compound; method; percent change of axes for 1 percent of volume (a); percent change of axes for 1 percent of volume (b); percent change of axes for 1 percent of volume (c)
Cr2AlB2 MAB phase; r2SCAN meta-GGA; 0.29; 0.32; 0.39